{"compound": "Cmcm TaB(001) on Fm-3m ZrO2(111)", "method": "r²SCAN+rVV10", "shortest film–substrate distance [Å]": 2.03, "dipole-induced potential shift at the interface [eV]": 0.06}
{"compound": "SiO2(100) [I-42d]/CuSbS2(100) junction", "method": "r²SCAN+rVV10", "shortest film–substrate distance [Å]": 1.67}
{"compound": "PdS(110)/CuRhO2(10-14) junction", "method": "r²SCAN+rVV10", "shortest film–substrate distance [Å]": 1.61}
{"compound": "NiSb(10-10)/Ca2SiO4(010) junction", "method": "r²SCAN+rVV10", "shortest film–substrate distance [Å]": 2.08, "dipole-induced potential shift at the interface [eV]": 1.48}
{"compound": "P-43m Cu3TaS4(100) on Fd-3m Si(100)", "method": "r²SCAN+rVV10", "shortest film–substrate distance [Å]": 2.35}
{"compound": "CaZn2P2(0001)/Si(111) junction, lattice match 3", "method": "r²SCAN+rVV10", "shortest film–substrate distance [Å]": 2.35}
{"compound": "ZrTe3(001)/SnS2(0001) junction", "method": "r²SCAN+rVV10", "shortest film–substrate distance [Å]": 3.61, "dipole-induced potential shift at the interface [eV]": -0.35}
{"compound": "Ba2Nb5O9(001)/hexagonal Si3N4(10-10) junction", "method": "r²SCAN+rVV10", "shortest film–substrate distance [Å]": 1.68, "dipole-induced potential shift at the interface [eV]": -2.11}